We ran PET-MAD-S 1.6 (machine-learned potential) on Cd2 Sc1 Zn1 (Fm3̄m) and found that its lowest optical phonon at the zone centre (negative if imaginary) is 114.1 cm⁻¹.
We ran r2SCAN on Pu2Zr2O7 (Fd-3m) and found that its effective density of valence states at 300 K is 4.8e+20 per cm³, its distance to the next valence band of its spin is 0.00 eV and its distance to the valence top of the other spin is 2.99 eV.
We ran r²SCAN+rVV10 on the MgPSe₃ (0001)/Ge (111) interface and found that its work of separation is 0.322 J/m², its shortest distance across is 3.15 Å and its interface dipole is -0.330 eV.
We ran r²SCAN+rVV10 with HSE06 band edges on a ZrN (100) contact to CdTe (100) (remark: this method failed a lab check: a barrier's change between two metals on one substrate) and found that its electron barrier is 0.06 eV and its hole barrier is 1.23 eV.
When Co1 Cu2 O6 Te1 (C2/c) is calculated with r²SCAN+U, the computed band gap with spin-orbit coupling is 0.00 eV.
When substitutional Mn on the Y site in yttrium orthoaluminate perovskite (in the growth that favours it most) is calculated with r²SCAN with HSE06 band edges, the formation energy with Fermi level at valence band top (charge -3) is 19.13 eV and the formation energy with Fermi level at valence band top (charge -4) is 26.48 eV.
We ran r²SCAN+rVV10 on a neutral Vac_Te center in ordered CdTe₀.₂₅Se₀.₇₅ (P4̄3m) (under tellurium-rich conditions) and found that its defect formation energy is 2.65 eV.
We ran r2SCAN on Ge2 Mn2 Th1 (I4/mmm) and found that its resistivity times mean free path along worst axis is 49.1 ×10⁻¹⁶ Ω m².
When Al2 Ta1 V1 (P4/mmm) is calculated with r2SCAN (remark: metallic, and in good metals electrons carry most of the heat), the bulk over shear modulus is 2.26, the longitudinal sound speed is 5.62 km/s, the transverse sound speed is 2.97 km/s, the mean sound speed is 3.31 km/s, the Debye temperature is 396 K and the minimum lattice thermal conductivity is 1.0 W/(m K).
When V1 W3(1 1 1) surface (Fm3̄m) (terminated by V over W) is calculated with r2SCAN, the work function is 3.88 eV.
When the (103) surface of La2Mn2O3Se2 (I4/mmm) (ending in Se over O, from the bulk band edges) is calculated with r2SCAN, the surface ionization energy is 4.07 eV.
We ran GW (G₀W₀@PBEsol) on Tl5Br4I (C2/m) (+3% biaxial strain in the (001) plane) and found that its computed smallest direct gap is 3.104 eV.
We ran r2SCAN on C1 Cl1 Gd1 N2 (P2₁/m) and found that its Curie Weiss temperature is -4.5 K.
When C1 Mg1 Sc2 Y1 (P4/mmm) is calculated with r2SCAN, the nearest neighbours (Sc–C) is 2.30 Å, the nearest neighbours (Y–C) is 2.52 Å and the nearest neighbours (Y–Mg) is 3.25 Å.
When Ba2 Bi2 Cu1 Pt1 (P6̄m2) is calculated with PET-MAD-S 1.6 (machine-learned potential), the bulk modulus is 49 GPa.
When CoPd6Ag (P4/mmm) is calculated with r²SCAN with spin–orbit coupling, the orbital moments (spins along c, Co) is 0.086 μB and the orbital moments (spins along a, Co) is 0.079 μB.